## Y2Co3Si5 (space group C2/c)
r²SCAN results
bulk modulus K: 148 GPa

## Au5Y2Si3 (space group Cmc21)
r²SCAN results
calculated band gap: 0.0 eV

## ZnNa2Ge (space group Cmcm)
r²SCAN results
C44: 32.8 GPa
C55: 14.6 GPa
C66: 10.2 GPa

## Cu5Ge2 (space group Cmcm)
r²SCAN results
C44: 13.3 GPa
C55: 51.3 GPa
C66: 13.3 GPa

## VHfCl6 (space group P-31c)
r2SCAN+U+rVV10 shifted to the HSE06 gap results
refractive index perpendicular to the c axis at 589 nm: 1.99
n (E ∥ c, λ = 589 nm): 1.91

## ilmenite SnCdO3 (space group R-3), +2.4% biaxial strain in the (10-10) plane
PET-MAD-S 1.6 (machine-learned potential) results
volume per atom: 13 A^3/atom

## Sn3RuEu (space group Pm-3n)
r²SCAN results
magnetization M: 1.3 Bohr magnetons per atom

## PdSc2Si2, slab cut parallel to the (100) plane, about 13 Å thick (on the ordered crystal's own axes), with Lu for the outermost Sc
MS1 results
work function: 3.4 eV